ScRhZn2Cd2 [Imm2]
functional: PET-OMAD-S (machine-learned potential)
unit cell volume (12 atoms): 197.3 Å³

C₈H₁₆N₂O₈S₂ [P1̄]
functional: r²SCAN+D3(BJ)
unit cell volume: 319.1 Å³
number of formula units Z: 1

Al₂TeS [P4/mmm]
functional: DFT (LDA)
unit cell volume (4 atoms): 82.12 Å³
volume per atom: 20.53 Å³

AgScZr2 [P4mm]
functional: MACE-MPA-0 (machine-learned potential)
unit cell volume (4 atoms): 87.39 Å³

Pt2SSe [P-4m2]
functional: hybrid DFT (HSE06)
unit cell volume: 80.20 Å³
number of atoms in the cell: 4

AlMoC [P31m]
functional: PET-MAD-S 1.6 (machine-learned potential)
unit cell volume (Z = 3): 107.6 Å³

NaLu₂TaO₆ [P2₁]
functional: r²SCAN+rVV10
unit cell volume (Z = 2): 245.2 Å³
volume per atom: 12.26 Å³

Fe₃Ge [Pm3̄m]
functional: DFT-PBEsol
unit cell volume (Z = 1): 46.00 Å³
volume per atom: 11.50 Å³

Cs2S [Pnma]
functional: DFT-PBEsol
unit cell volume: 464.6 Å³
number of atoms in the cell: 12
volume per atom: 38.72 Å³

Y₆CoBiSb [P6̄]
functional: DFT-PBEsol
unit cell volume: 235.4 Å³
number of formula units Z: 1

hexagonal close-packed lutetium
functional: DFT-PBEsol
unit cell volume (2 atoms): 55.04 Å³

SrAgO₂ [P4/mmm]
functional: MACE-MPA-0 (machine-learned potential)
unit cell volume: 61.35 Å³
number of formula units Z: 1

DyO(NO3) [Aem2]
functional: rev-vdW-DF2
unit cell volume: 297.8 Å³
number of formula units Z: 4

Y2WO6 [P212121]
functional: DFT (r2SCAN)
unit cell volume (Z = 4): 468.0 Å³
volume per atom: 13.00 Å³

AlVO₄ (aluminum vanadate) [C2/m]
functional: hybrid DFT (HSE06)
unit cell volume (48 atoms): 525.0 Å³

Pt₂NiPdAu₂Ga₂ [P4mm]
functional: DFT (r2SCAN)
unit cell volume: 118.6 Å³
number of atoms in the cell: 8